First-principles data

Task: estimate the r²SCAN result for Na3ScTi2Se6 (space group No. 12).
Answer: energy above the hull (EAH) 10 meV/atom, E_coh 4.18 eV/atom and mass density 4.30 g/cm³

Q: What does r2SCAN+rVV10 give for (NH4)2Cu3(PO3F)4 (space group No. 14)?
A: The energy above the hull (EAH) is 0.0 meV/atom, the E_coh is 4.46 eV/atom and the mass density is 3.12 g/cm³.

Q: What does r2SCAN+U give for Li4CoCl6 (space group No. 9)?
A: The energy above the hull (EAH) is 56 meV/atom and the mass density is 2.05 g/cm³.

Task: estimate the r2SCAN+rVV10 result for Sn4OSe3 (space group No. 31).
Answer: energy above the hull (EAH) 124 meV/atom, E_coh 3.70 eV/atom, mass density 5.54 g/cm³ and formation enthalpy with spin-orbit coupling -0.592 eV/atom

Task: estimate the r2SCAN+rVV10 result for Na4NdHo3Te8 (space group No. 166) (remark: 4f levels left out).
Answer: energy above the hull (EAH) 3 meV/atom, mass density 5.82 g/cm³ and formation enthalpy with spin-orbit coupling -1.548 eV/atom

Task: estimate the r2SCAN+rVV10 result for Rb2OsCl4F2 (space group No. 139).
Answer: energy above the hull (EAH) 7 meV/atom, E_coh 3.78 eV/atom, mass density 4.08 g/cm³ and formation enthalpy with spin-orbit coupling -1.854 eV/atom

Experimentally, AlTaO4 (Pbcn) has a density of 7.47 g/cm³ (alumotantite).
Task: estimate the r²SCAN result for aluminum tantalate (AlTaO4) (space group No. 60).
Answer: energy above the hull (EAH) 0.0 meV/atom, E_coh 7.03 eV/atom, mass density 7.52 g/cm³ and formation enthalpy with spin-orbit coupling -3.206 eV/atom

Q: What does r2SCAN+rVV10 give for Cs3AmO2Cl4 (space group No. 15)?
A: The energy above the hull (EAH) is 38 meV/atom, the E_coh is 3.94 eV/atom, the mass density is 4.36 g/cm³ and the formation enthalpy with spin-orbit coupling is -2.395 eV/atom.

Task: estimate the r2SCAN+rVV10 result for C8H2O4F4·2H2O (space group No. 14).
Answer: energy above the hull (EAH) 213 meV/atom, E_coh 4.94 eV/atom and mass density 2.00 g/cm³

Q: What does r2SCAN+rVV10 give for SrCaI2Br2 (space group No. 12)?
A: The energy above the hull (EAH) is 42 meV/atom, the E_coh is 3.77 eV/atom, the mass density is 3.82 g/cm³ and the formation enthalpy with spin-orbit coupling is -2.090 eV/atom.

Task: estimate the r2SCAN+rVV10 result for C24H32CoN10O10 (space group No. 2).
Answer: energy above the hull (EAH) 156 meV/atom, E_coh 4.81 eV/atom and mass density 1.64 g/cm³

Task: estimate the r2SCAN+rVV10 result for C8H15AlN4O8P2 (space group P-1).
Answer: energy above the hull (EAH) 117 meV/atom, E_coh 4.83 eV/atom and mass density 1.77 g/cm³

Task: estimate the r2SCAN+rVV10 result for NaPdBr5 (space group No. 15).
Answer: energy above the hull (EAH) 62 meV/atom, E_coh 2.52 eV/atom and mass density 4.58 g/cm³

Q: What does r2SCAN+rVV10 give for Cs2Mg3Br8 (space group No. 12)?
A: The energy above the hull (EAH) is 70 meV/atom, the E_coh is 3.24 eV/atom and the mass density is 3.62 g/cm³.

Task: estimate the r²SCAN result for calcium imide (CaNH) (space group No. 62).
Answer: energy above the hull (EAH) 0.0 meV/atom, E_coh 3.99 eV/atom and mass density 2.48 g/cm³

Q: What does r²SCAN give for Na3MnH7 (space group No. 42)?
A: The energy above the hull (EAH) is 22 meV/atom, the E_coh is 2.25 eV/atom and the mass density is 2.06 g/cm³.

In experiments on SiP2O7 (AIII, monoclinic, P21/c), the density is 3.046 g/cm³ (single crystal, X-ray density, X-ray diffraction).
Task: estimate the r²SCAN result for monoclinic SiP2O7 (space group P21/c).
Answer: energy above the hull (EAH) 0.0 meV/atom, E_coh 5.64 eV/atom and mass density 3.03 g/cm³

Q: What does r2SCAN+rVV10 give for AcInSn2Br8 (space group No. 2)?
A: The energy above the hull (EAH) is 100 meV/atom, the E_coh is 3.35 eV/atom, the mass density is 4.56 g/cm³ and the formation enthalpy with spin-orbit coupling is -1.232 eV/atom.

Q: What does r2SCAN+U give for CuZnGe2O6 (space group No. 15)?
A: The energy above the hull (EAH) is 39 meV/atom and the mass density is 5.53 g/cm³.

Task: estimate the r2SCAN+rVV10 result for RbInO (space group No. 12).
Answer: energy above the hull (EAH) 19 meV/atom, E_coh 3.38 eV/atom and mass density 4.91 g/cm³

Q: What does r2SCAN+rVV10 give for Tl3MgCl5 (space group No. 140)?
A: The energy above the hull (EAH) is 32 meV/atom, the E_coh is 3.25 eV/atom, the mass density is 5.42 g/cm³ and the formation enthalpy with spin-orbit coupling is -1.474 eV/atom.

Task: estimate the r²SCAN result for Na4BeH6 (space group Cc).
Answer: energy above the hull (EAH) 43 meV/atom, E_coh 2.27 eV/atom and mass density 1.15 g/cm³

Task: estimate the r²SCAN result for Fr3LuF6 (space group No. 87).
Answer: energy above the hull (EAH) 0.0 meV/atom, mass density 6.53 g/cm³ and formation enthalpy with spin-orbit coupling -3.492 eV/atom

Task: estimate the r²SCAN result for Ag3IrF6 (space group No. 14).
Answer: energy above the hull (EAH) 13 meV/atom, E_coh 3.45 eV/atom, mass density 7.33 g/cm³ and formation enthalpy with spin-orbit coupling -1.354 eV/atom